Simulation summary

1. Rb2Ni3O4 [R-3m]: r²SCAN cell volume (hexagonal axes) 422.0 Å³, number of atoms in the cell 27
2. Lu2SCl4 [P-1]: r²SCAN unit-cell volume (Z = 2) 399.8 Å³
3. MnLi$_2$Sn [Fm$\bar{3}$m]: GGA-PBE volume of the unit cell (Z = 4) 266.4 Å³
4. C8H8CuN14O4 [P21/c]: r²SCAN+rVV10 unit cell volume 711.9 Å³, number of atoms in the cell 70
5. Cu4SbAs [P4mm]: MACE-MPA-0 (machine-learned potential) unit cell volume (6 atoms) 93.10 Å³, volume per atom 15.52 Å³
6. CsRbPbBrI5 [Imm2]: PET-OMAD-S (machine-learned potential) conventional cell volume (Z = 2) 756.4 Å³
7. Zr$_2$AuGa [Pmm2]: GGA-PBEsol unit-cell volume (4 atoms) 74.72 Å³
8. RbK2TaO8 [#82]: GGA-PBEsol unit cell volume (24 atoms) 371.4 Å³